Calculated properties

Q: What does DFT-PBEsol give for trigonal MgZn2S2Se (P3m1, No. 156)?
A: The unit-cell volume (6 atoms) is 127.8 Å³.